First-principles data

r2SCAN+rVV10 run on K4HI2Cl (P2/m) finished: K 3p orbital occupancy per atom = 6.0, K 3p-band center vs. VBM (occupied states) = -12.99 eV, H 1s orbital occupancy per atom = 1.6, H 1s-band center vs. VBM (occupied states) = -0.11 eV, I 5p orbital occupancy per atom = 5.7, I 5p-band center vs. VBM (occupied states) = -1.28 eV
r2SCAN with spin–orbit coupling run on BiSr₂ (I4/mmm) (remark: The undoped crystal's own electrons and holes change the coefficient by 10 μV/K or more up to 10²⁰ per cm³ at 300 K, up to 10²¹ at 600 K and up to 10²¹ at 900 K, and the second set's often at heavier doping and lower temperature too. Those values, of which some even have their sign reversed, hang on the overlap, and on giving electrons and holes the same relaxation time. r2SCAN can close a real gap. HSE06 gives these bands no gap) finished: undoped electrical conductivity over relaxation time along the a axis at 300 K = 23 ×10¹⁸ per Ω m s, undoped electrical conductivity over relaxation time along the a axis at 600 K = 30 ×10¹⁸ per Ω m s, undoped electrical conductivity over relaxation time along the a axis at 900 K = 35 ×10¹⁸ per Ω m s, ratio of c-axis electrical conductivity to relaxation time at 300 K without doping = 3.2 ×10¹⁸ per Ω m s, ratio of c-axis electrical conductivity to relaxation time at 600 K without doping = 3.2 ×10¹⁸ per Ω m s, ratio of c-axis electrical conductivity to relaxation time at 900 K without doping = 3.4 ×10¹⁸ per Ω m s
r2SCAN+rVV10 shifted to the HSE06 gap run on C₆H₁₆N₂O₆ (P2₁) finished: refractive index along the a axis at 589 nm = 1.53, refractive index nb at 589 nm = 1.55, refractive index along c* at a wavelength of 589 nm = 1.60
r²SCAN run on MnPTa (Pnma) finished: principal EFG component Vzz at the Ta site = -6.86 ×10²¹ V/m², tantalum electric field gradient (EFG) asymmetry parameter = 0.03, magnitude of e²qQ/h at the Ta site = 526 MHz, highest Ta NQR frequency = 113 MHz, principal EFG component Vzz at the Mn site = 1.92 ×10²¹ V/m², manganese electric field gradient (EFG) asymmetry parameter = 0.43